Ca$_4$VF$_{10}$ (C2/m); r²SCAN+U; rms vibrational amplitude of F in the a direction at 298 K 0.097 Å; √⟨u_b²⟩ of F at 298 K 0.097 Å; u$_{rms}$ of F along c at 298 K 0.093 Å
Sr$_4$CaF$_{10}$ (I4/m); r2SCAN meta-GGA; u$_{rms}$ of Sr along c at 298 K 0.081 Å; root-mean-square displacement of strontium perpendicular to the c axis at 298 K 0.081 Å; u$_{rms}$ of Ca along c at 298 K 0.085 Å; root-mean-square displacement of calcium perpendicular to the c axis at 298 K 0.086 Å; u$_{rms}$ of F along c at 298 K 0.100 Å; root-mean-square displacement of fluorine perpendicular to the c axis at 298 K 0.100 Å
Ag$_2$ScInO$_4$ (P-3m1); r2SCAN meta-GGA; u$_{rms}$ of O along c at 298 K 0.077 Å; root-mean-square displacement of oxygen perpendicular to the c axis at 298 K 0.082 Å
BaAg$_2$S$_2$ (P-3m1); r2SCAN meta-GGA; u$_{rms}$ of Ag along c at 298 K 0.142 Å; root-mean-square displacement of silver perpendicular to the c axis at 298 K 0.164 Å; u$_{rms}$ of Ba along c at 298 K 0.108 Å; root-mean-square displacement of barium perpendicular to the c axis at 298 K 0.099 Å; u$_{rms}$ of S along c at 298 K 0.105 Å; root-mean-square displacement of sulfur perpendicular to the c axis at 298 K 0.106 Å
Na2SnTeO6 (P21/c); r2SCAN meta-GGA; rms vibrational amplitude of Te in the a direction at 298 K 0.049 Å; √⟨u_b²⟩ of Te at 298 K 0.048 Å; u$_{rms}$ of Te along c at 298 K 0.049 Å; rms vibrational amplitude of O in the a direction at 298 K 0.080 Å; √⟨u_b²⟩ of O at 298 K 0.084 Å; u$_{rms}$ of O along c at 298 K 0.082 Å
Sm2Be2GeO7 (P-421m); r2SCAN meta-GGA; u$_{rms}$ of O along c at 298 K 0.071 Å; root-mean-square displacement of oxygen perpendicular to the c axis at 298 K 0.075 Å
Ba$_3$Mn$_2$O$_6$ (I4/mmm); r²SCAN+U; u$_{rms}$ of Ba along c at 298 K 0.077 Å; root-mean-square displacement of barium perpendicular to the c axis at 298 K 0.078 Å; u$_{rms}$ of Mn along c at 298 K 0.073 Å; root-mean-square displacement of manganese perpendicular to the c axis at 298 K 0.063 Å; u$_{rms}$ of O along c at 298 K 0.097 Å; root-mean-square displacement of oxygen perpendicular to the c axis at 298 K 0.087 Å
Cr$_3$C$_2$ (Pnma); r2SCAN meta-GGA; rms vibrational amplitude of Cr in the a direction at 298 K 0.056 Å; √⟨u_b²⟩ of Cr at 298 K 0.052 Å; u$_{rms}$ of Cr along c at 298 K 0.053 Å; rms vibrational amplitude of C in the a direction at 298 K 0.070 Å; √⟨u_b²⟩ of C at 298 K 0.057 Å; u$_{rms}$ of C along c at 298 K 0.070 Å